LDA run on C15 TaV2 (Fd-3m) finished: D(E) averaged from about 0.2 eV below to about 0.2 eV above EF = 1.284 states/eV per atom
r2SCAN run on InAuAgSn (P3m1) finished: D(E) averaged from about 0.2 eV below to about 0.2 eV above EF = 0.321 states/eV per atom, Fermi velocity averaged over the Fermi surface = 10.85 10⁵ m/s
PBEsol run on ZrAg (P4/mmm) finished: D(E) averaged from about 0.2 eV below to about 0.2 eV above EF = 0.942 states/eV per atom, Fermi velocity averaged over the Fermi surface = 5.314 10⁵ m/s, Voigt–Reuss–Hill shear modulus = 36.60 GPa, modulus of elasticity (Hill average) = 99.30 GPa, ΔE relative to P4/nmm = 82.18 meV atom⁻¹, νH = 0.357
r2SCAN run on C54 TiSi2 (Fddd), under an applied pressure of 12 GPa finished: D(E) averaged from about 0.2 eV below to about 0.2 eV above EF = 0.322 states/eV per atom
RPBE run on antiperovskite La3AlN (Pm-3m) finished: D(E) averaged from about 0.2 eV below to about 0.2 eV above EF = 0.507 states/eV per atom
WC run on Pd2Cd3 (P-3m1) finished: D(E) averaged from about 0.2 eV below to about 0.2 eV above EF = 0.380 states/eV per atom
PBE+D3 run on CrB-type CaSi (Cmcm), +1.6% biaxial strain parallel to (001), zero out-of-plane strain finished: D(E) averaged from about 0.2 eV below to about 0.2 eV above EF = 0.432 states/eV per atom, Fermi velocity averaged over the Fermi surface = 4.014 10⁵ m/s, E(ε) − E(0) = 4.823 meV atom⁻¹, average of the two in-plane principal stresses (tension taken as positive) = 1.990 GPa
LDA run on Rh, under an applied pressure of 10 GPa finished: D(E) averaged from about 0.2 eV below to about 0.2 eV above EF = 1.207 states/eV per atom, Fermi velocity averaged over the Fermi surface = 6.462 10⁵ m/s
PBE+D4 run on fluorite-type AuGa2, +3% [001] uniaxial strain, lateral dimensions fixed finished: D(E) averaged from about 0.2 eV below to about 0.2 eV above EF = 0.323 states/eV per atom, Fermi velocity averaged over the Fermi surface = 10.97 10⁵ m/s, E(ε) − E(0) = 6.015 meV atom⁻¹, uniaxial stress (+ tensile, − compressive) = 3.047 GPa
PBEsol run on B2 AuZn (Pm-3m), biaxial ε∥ = +1.6%, (001) plane finished: D(E) averaged from about 0.2 eV below to about 0.2 eV above EF = 0.231 states/eV per atom, Fermi velocity averaged over the Fermi surface = 14.77 10⁵ m/s, Drude plasma energy ħω_p averaged over directions = 9.501 eV, basal-plane Drude plasma energy ħω_p = 9.526 eV, intraband plasma frequency ωp (E ∥ c) = 9.451 eV, orientation-averaged ρλ product = 8.100 10⁻¹⁶ Ω m²
AM05 run on LaTe (Fm-3m), lattice parameters set to InTe values finished: D(E) averaged from about 0.2 eV below to about 0.2 eV above EF = 0.589 states/eV per atom, Fermi velocity averaged over the Fermi surface = 7.574 10⁵ m/s
MS2 run on C15 SrAl2 finished: D(E) averaged from about 0.2 eV below to about 0.2 eV above EF = 0.471 states/eV per atom